Formula	Space group	Functional	Result
CrBrF6	P2_1, no. 4	r2SCAN+rVV10	Néel point 19 K; T_ord (mean field) 47 K; Curie-Weiss temperature θ_CW -52 K; energy width of the spin-wave spectrum 8.2 meV; largest spin-wave velocity 2.9 km s⁻¹; minimum magnon velocity v_min 0.12 km s⁻¹
CsBiMnSe3	Cmcm, no. 63	DFT (r2SCAN)	Néel point 32 K; T_ord (mean field) 153 K; Curie-Weiss temperature θ_CW -187 K; energy width of the spin-wave spectrum 17 meV; largest spin-wave velocity 11 km s⁻¹
Co5RhO8	R-3m, no. 166	r2SCAN+U	Néel point 72 K; T_ord (mean field) 93 K; Curie-Weiss temperature θ_CW -52 K; energy width of the spin-wave spectrum 23 meV; largest spin-wave velocity 7.0 km s⁻¹
CsTlNiF6	Imma, no. 74	r2SCAN+U	Néel point 30 K; T_ord (mean field) 84 K; Curie-Weiss temperature θ_CW -84 K; energy width of the spin-wave spectrum 22 meV; largest spin-wave velocity 12 km s⁻¹; minimum magnon velocity v_min 3.6 km s⁻¹
CaMoSiO5	C2/c	r2SCAN+U	Néel point 60 K; T_ord (mean field) 231 K; Curie-Weiss temperature θ_CW 212 K; energy width of the spin-wave spectrum 120 meV; largest spin-wave velocity 6.3 km s⁻¹; minimum magnon velocity v_min 1.1 km s⁻¹
Sr2FeNbO6	P4/mmm	DFT (r2SCAN)	Néel point 221 K; T_ord (mean field) 508 K; Curie-Weiss temperature θ_CW -495 K; energy width of the spin-wave spectrum 57 meV; largest spin-wave velocity 33 km s⁻¹; minimum magnon velocity v_min 14 km s⁻¹
CrSbSe	P2_1/c, no. 14	DFT (r2SCAN)	Néel point 173 K; T_ord (mean field) 241 K; Curie-Weiss temperature θ_CW 176 K; energy width of the spin-wave spectrum 88 meV; largest spin-wave velocity 7.9 km s⁻¹; minimum magnon velocity v_min 4.3 km s⁻¹
Cu5O2(SeO3)2Cl2	P21/c	r2SCAN+U	Néel point 42 K; T_ord (mean field) 124 K; Curie-Weiss temperature θ_CW -41 K; energy width of the spin-wave spectrum 80 meV; largest spin-wave velocity 9.4 km s⁻¹; minimum magnon velocity v_min 0.43 km s⁻¹
Co2IrO6	P4_2/mnm, no. 136	DFT (r2SCAN)	Néel point 53 K; T_ord (mean field) 78 K; Curie-Weiss temperature θ_CW -27 K; energy width of the spin-wave spectrum 205 meV; largest spin-wave velocity 26 km s⁻¹
RbKAgF6	Cm	DFT (r2SCAN)	Néel point 3.4 K; T_ord (mean field) 8.4 K; Curie-Weiss temperature θ_CW -9.5 K; energy width of the spin-wave spectrum 4.6 meV; largest spin-wave velocity 3.7 km s⁻¹
MnTaO4	C2/m, no. 12	r2SCAN+U	Néel point 39 K; T_ord (mean field) 97 K; Curie-Weiss temperature θ_CW -95 K; energy width of the spin-wave spectrum 13 meV; largest spin-wave velocity 3.8 km s⁻¹; minimum magnon velocity v_min 1.7 km s⁻¹
W2CoRh	P4/mmm, no. 123	DFT (r2SCAN)	Néel point 396 K; T_ord (mean field) 697 K; Curie-Weiss temperature θ_CW -973 K; energy width of the spin-wave spectrum 279 meV; largest spin-wave velocity 91 km s⁻¹; minimum magnon velocity v_min 71 km s⁻¹
Zn2FeSbO6	P2_1/m, no. 11	DFT (r2SCAN)	Néel point 149 K; T_ord (mean field) 316 K; Curie-Weiss temperature θ_CW -292 K; energy width of the spin-wave spectrum 35 meV; largest spin-wave velocity 19 km s⁻¹; minimum magnon velocity v_min 5.8 km s⁻¹
CuCrHfS4	Imma	DFT (r2SCAN)	Néel point 69 K; T_ord (mean field) 102 K; Curie-Weiss temperature θ_CW -2.1 K; energy width of the spin-wave spectrum 31 meV; largest spin-wave velocity 6.8 km s⁻¹; minimum magnon velocity v_min 4.2 km s⁻¹